First-principles data

Task: estimate the DFT-PBEsol result for monoclinic Cu$_{4}$Cs$_{4}$Te$_{3}$Se (space group Cm, monoclinic).
Answer: unit cell volume 940.1 Å³ and number of atoms in the cell 24

Q: What does PET-MAD-S 1.6 (machine-learned potential) give for trigonal strontium magnesium phosphide SrMg$_{2}$P$_{2}$ (space group P$\bar{3}$m1, trigonal)?
A: The unit cell volume (Z = 1) is 116.1 Å³.

Task: estimate the BEEF-vdW result for rhombohedral CdGeO$_{3}$ (space group R$\bar{3}$c, rhombohedral).
Answer: unit cell volume (hexagonal axes, 30 atoms) 327.3 Å³

Task: estimate the DFT (r2SCAN) result for cubic iridium titanium germanide Ir$_{2}$TiGe (space group Fm$\bar{3}$m, cubic).
Answer: unit cell volume (16 atoms) 235.5 Å³

Task: estimate the PET-OMAD-S (machine-learned potential) result for monoclinic tin sulfide SnS$_{2}$ (space group P2$_{1}$/c, monoclinic).
Answer: unit cell volume (36 atoms) 1006 Å³

Q: What does MACE-MPA-0 (machine-learned potential) give for Na2AlInSi4O12 (space group C2)?
A: The unit cell volume (40 atoms) is 450.2 Å³.

Q: What does MACE-MPA-0 (machine-learned potential) give for wurtz-stannite Cu$_{2}$MgSiSe$_{4}$?
A: The unit cell volume is 361.5 Å³ and the number of formula units Z is 2.

Q: What does DFT (r2SCAN) give for monoclinic potassium bismuth indium oxide KBiIn$_{2}$O$_{6}$ (space group C2/m, monoclinic)?
A: The unit cell volume is 361.0 Å³ and the number of formula units Z is 2.